Computed values

DFT (r2SCAN) predicts that neutral hydrogen in an interstitial position in Ga$_3$S$_4$ (gallium sulfide) (space group #141) (supercell of 28 atoms) has a density of states within about 0.4 eV of the Fermi level of 0.220 states/eV per atom. DFT (r2SCAN) gives La$_{21}$Mo$_8$C$_{12}$Bi$_7$ (space group #225) a nearest neighbours (Mo–C) of 2.09 Å, a nearest neighbours (La–C) of 2.55 Å and a nearest neighbours (La–Bi) of 3.44 Å. DFT (r2SCAN) predicts that BeCN2 (space group Cm) (remark: signs depend on the cell's orientation) has a second-harmonic coefficient (d32) of 16.5 pm/V, a second-harmonic coefficient (d33) of -9.52 pm/V, a second-harmonic coefficient (d12) of -5.59 pm/V, a second-harmonic coefficient (d11) of 3.10 pm/V, a second-harmonic coefficient (d13) of 1.07 pm/V and a second-harmonic coefficient (d31) of 0.10 pm/V. DFT (r2SCAN) predicts that Al$_2$TiO$_5$ (aluminum titanium oxide) (space group #58) (biaxial ε$_∥$ = +1%, (010) plane) has a mean electron effective mass of 2.27 electron masses. DFT (r2SCAN) gives the (010) surface of Ba$_8$In$_8$O$_{19}$ (barium indium oxide) (space group #8) (outermost layer 3 Ba, subsurface 4 O, from the bulk band edges) a surface electron affinity of 0.71 eV. DFT (r2SCAN) gives NdPdP (neodymium palladium phosphide) (space group #194) a states at the Fermi level per eV per atom of its element (Nd 5d) of 0.57, a states at the Fermi level per eV per atom of its element (Pd 4d) of 0.088 and a states at the Fermi level per eV per atom of its element (P 3p) of 0.11. r2SCAN+rVV10 predicts that Cu (111) on top of Sb$_2$Te (0001) has a work of separation of 1.38 J/m², a shortest distance across of 2.66 Å and a contact potential of 0.644 eV. r2SCAN+SOC gives CoMn$_2$N$_2$ (cobalt manganese nitride) (space group #139) an orbital moments (spins along c, Co) of 0.065 μB, an orbital moments (spins along a, Co) of 0.054 μB and an orbital moments (spins along a, N) of 0.001 μB.